Computed values

Compound  Symmetry  System  Functional  Remark  Formation energy E_f [eV]
monoclinic WTi2O6  C2/m  neutral O monovacancy, 8j site at (0.17, 0.17, 0.76), O-rich conditions  r²SCAN+U  -  5.55
hexagonal GaZnLa  P63/mmc  neutral Ga monovacancy, at the Ga-rich extreme  r²SCAN  Another defect let the crystal relax to a form that is 20 meV per atom lower, so the crystal is unstable at 0 K, and these numbers are for the undistorted form  2.21
trigonal Fe3LaBa2O9  P-3m1  neutral O monovacancy (site 2 of 2), 45 atoms per supercell, pure elements as reference  HSE06  doubtful: it includes the strain energy of another functional's geometry  0.22
tetragonal PbPd2Tb2  P4/mbm  neutral Tb monovacancy, at the Tb-rich extreme  r²SCAN  -  3.25